Y2IrGa2 (C2/m) by DFT (r2SCAN) → elastic shear modulus 44.8 GPa, E-modulus 116 GPa, lateral contraction ratio ν 0.29, ρ 8.02 g/cm³, bulk modulus under hydrostatic loading 93.2 GPa, elastic anisotropy index Aᵁ 0.51
C₁₃H₁₂Br₂N₄OPb (P-1) by r²SCAN+rVV10 → elastic shear modulus 7.6 GPa, E-modulus 19.9 GPa, lateral contraction ratio ν 0.31, ρ 2.70 g/cm³, bulk modulus under hydrostatic loading 14.8 GPa, elastic anisotropy index Aᵁ 5.6
PdPtGa2Al (P3m1) by DFT (r2SCAN) → elastic shear modulus 56 GPa, E-modulus 148 GPa
Fe₂SnTa (Fm-3m) by DFT (r2SCAN) → elastic shear modulus 98.6 GPa, E-modulus 247 GPa, lateral contraction ratio ν 0.25, ρ 11.6 g/cm³, bulk modulus under hydrostatic loading 168 GPa, elastic anisotropy index Aᵁ 0.18
AlCu₄Ge₃Sr₂ (P-4m2) by DFT (r2SCAN) → elastic shear modulus 45.4 GPa, E-modulus 114 GPa, lateral contraction ratio ν 0.26, ρ 6.10 g/cm³, bulk modulus under hydrostatic loading 78.7 GPa, elastic anisotropy index Aᵁ 0.40
Pt₅SiZn₂ (Pbam) by DFT (r2SCAN) → elastic shear modulus 70.7 GPa, E-modulus 191 GPa, lateral contraction ratio ν 0.35, ρ 16.4 g/cm³, bulk modulus under hydrostatic loading 217 GPa, elastic anisotropy index Aᵁ 0.37
Ba₂CaO₆Pt (Fm-3m) by DFT (r2SCAN) → elastic shear modulus 63.9 GPa, E-modulus 163 GPa, lateral contraction ratio ν 0.27, ρ 6.86 g/cm³, bulk modulus under hydrostatic loading 121 GPa, elastic anisotropy index Aᵁ 0.42
Mo₃N₄Ti (Fmm2) by DFT (r2SCAN) → elastic shear modulus 225 GPa, E-modulus 558 GPa
Co₃Ga₂Gd (P6/mmm) by DFT (r2SCAN) → elastic shear modulus 49 GPa
AlAsTe (P2₁3) by DFT (r2SCAN) → elastic shear modulus 42.2 GPa, E-modulus 105 GPa, lateral contraction ratio ν 0.24, ρ 5.52 g/cm³, bulk modulus under hydrostatic loading 67.7 GPa, elastic anisotropy index Aᵁ 0.63
In₅Te₈Zn (C2) by r²SCAN+rVV10 → elastic shear modulus 8.1 GPa, E-modulus 21.6 GPa, lateral contraction ratio ν 0.34, ρ 5.64 g/cm³, bulk modulus under hydrostatic loading 21.8 GPa, elastic anisotropy index Aᵁ 0.77
LaPt₄Y₂ (Immm) by DFT (r2SCAN) → elastic shear modulus 26.3 GPa, E-modulus 73.3 GPa, lateral contraction ratio ν 0.39, ρ 11.6 g/cm³, bulk modulus under hydrostatic loading 112 GPa, elastic anisotropy index Aᵁ 0.66